Computed values

r²SCAN predicts that Cu2GaSe3 (Cc) has a normalized first moment of the occupied Se 4p projected density of states about EF of -3.41 eV.
r2SCAN+rVV10 predicts that Y8BiAs3Te4 (R-3m) has a normalized first moment of the occupied As 4s projected density of states about EF of -11.42 eV, a per-atom electron population of the occupied As(4p) states of 4.0, a normalized first moment of the occupied As 4p projected density of states about EF of -3.37 eV, a per-atom electron population of the occupied Te(5s) states of 1.6, a normalized first moment of the occupied Te 5s projected density of states about EF of -12.52 eV and a per-atom electron population of the occupied Te(5p) states of 4.6.
r²SCAN gives Tl2Cr3S6 (C2/m) a normalized first moment of the occupied S 3p projected density of states about EF of -2.83 eV.
r2SCAN+rVV10 gives Y8Ge3AsTe4 (R-3m) a normalized first moment of the occupied Te 5p projected density of states about EF of -3.81 eV.
r2SCAN+rVV10 gives AuGeTe2 (Pmm2) a normalized first moment of the occupied Te 5s projected density of states about EF of -11.75 eV, a per-atom electron population of the occupied Te(5p) states of 4.2 and a normalized first moment of the occupied Te 5p projected density of states about EF of -3.54 eV.
r²SCAN gives NiInSb (F-43m) a normalized first moment of the occupied Sb 5s projected density of states about EF of -9.93 eV, a per-atom electron population of the occupied Sb(5p) states of 3.4 and a normalized first moment of the occupied Sb 5p projected density of states about EF of -4.03 eV.
r2SCAN+rVV10 predicts that La4AuPTe2 (P2/m) has a normalized first moment of the occupied P 3p projected density of states about EF of -2.49 eV, a per-atom electron population of the occupied Te(5s) states of 1.6, a normalized first moment of the occupied Te 5s projected density of states about EF of -11.80 eV, a per-atom electron population of the occupied Te(5p) states of 4.4 and a normalized first moment of the occupied Te 5p projected density of states about EF of -3.50 eV.
r²SCAN predicts that Sn5As4S (I4/mmm) has a normalized first moment of the occupied As 4p projected density of states about EF of -3.31 eV, a per-atom electron population of the occupied S(3p) states of 4.6 and a normalized first moment of the occupied S 3p projected density of states about EF of -3.76 eV.